DFT results

According to DFT-r2SCAN, hexagonal Y3NiAl3Si2 (P-62m) has a volume of the unit cell (Z = 1) of 169.4 Å³.

According to HSE06+D3, orthorhombic BiCo2GaO5 (Cmcm) has a volume of the unit cell (36 atoms) of 387.7 Å³.

According to GFN1-xTB (tight binding), cubic vanadium nitride has a volume of the unit cell of 66.19 Å³, a number of atoms in the cell of 8 and a volume per atom of 8.274 Å³.

According to DFT-PBE, orthorhombic Hf2TiVMo2 (P222_1) has a volume of the unit cell of 212.6 Å³, a number of atoms in the cell of 12 and a volume per atom of 17.72 Å³.

According to DFT-r2SCAN, cubic Ta3Zn3N (Fd-3m) has a volume of the unit cell (Z = 16) of 1547 Å³ and a volume per atom of 13.81 Å³.

At the PET-OMAD-S (machine-learned potential) level, cubic Mg6Si2N (Fm-3m) shows a volume of the unit cell of 603.1 Å³ and a number of formula units Z of 4.

According to WC, Pt2AgGa (P4/mmm) has a volume of the unit cell of 60.94 Å³ and a number of formula units Z of 1.

According to DFT-r2SCAN, tetragonal ScCo2Sn3 (P-4m2) has a volume of the unit cell of 115.1 Å³ and a number of atoms in the cell of 6.

According to PET-MAD-S 1.6 (machine-learned potential), monoclinic Pd6Cu6InSn2 (C2/m) has a volume of the unit cell (30 atoms) of 443.3 Å³.

At the DFT-r2SCAN level, BaCaGe (Pnma) shows a volume of the unit cell of 400.0 Å³, a number of formula units Z of 4 and a volume per atom of 33.33 Å³.

At the MACE-MPA-0 (machine-learned potential) level, tetragonal Fe2Co4AlGaC2 (I4/mmm) shows a volume of the unit cell (20 atoms) of 210.0 Å³.

At the DFT-r2SCAN level, monoclinic HfTaNb4 (P2/m) shows a volume of the unit cell of 112.0 Å³ and a number of atoms in the cell of 6.

According to DFT (LDA), Co2Pd2Cu (I4mm) has a volume of the unit cell of 119.6 Å³ and a number of formula units Z of 2.

According to SevenNet-l3i5 (machine-learned potential), cubic ordered Si0.5Sn0.5 (Fm-3m) has a volume of the unit cell of 181.3 Å³ and a number of atoms in the cell of 8.

At the DFT-r2SCAN level, orthorhombic NiRh6Al5 (Cmmm) shows a volume of the unit cell of 313.9 Å³, a number of formula units Z of 2 and a volume per atom of 13.08 Å³.

According to DFT-PBEsol, rhombohedral Ga5N2PAs2 (R3m) has a volume of the unit cell (hexagonal axes, Z = 3) of 520.7 Å³ and a volume per atom of 17.36 Å³.

At the DFT-r2SCAN level, rhombohedral Ca3Zr3WN8 (R-3m) shows a volume of the unit cell (hexagonal axes) of 609.8 Å³ and a number of atoms in the cell of 45.

According to PET-OMAD-S (machine-learned potential), cubic lead metasilicate (Pm-3m) has a volume of the unit cell (Z = 1) of 50.95 Å³.

According to PET-OMat-S (machine-learned potential), orthorhombic Ti2MoAl3 (Cmmm) has a volume of the unit cell of 189.7 Å³ and a number of formula units Z of 2.

According to r²SCAN+rVV10, monoclinic Rb3PbCe2S6 (C2/m) has a volume of the unit cell (24 atoms) of 697.9 Å³ and a volume per atom of 29.08 Å³.

According to r²SCAN+rVV10, rhombohedral scandium(III) telluride (R-3m) has a volume of the unit cell (hexagonal axes) of 449.4 Å³ and a number of atoms in the cell of 15.

At the r²SCAN+D3(BJ) level, trigonal V2ZrS5Te (P3m1) shows a volume of the unit cell (9 atoms) of 183.7 Å³ and a volume per atom of 20.41 Å³.

At the r²SCAN+rVV10 level, monoclinic BaThTe4 (C2/m) shows a volume of the unit cell of 847.9 Å³, a number of formula units Z of 4 and a volume per atom of 35.33 Å³.

According to r²SCAN+rVV10, triclinic NaC10NF14 (P-1) has a volume of the unit cell (52 atoms) of 582.4 Å³.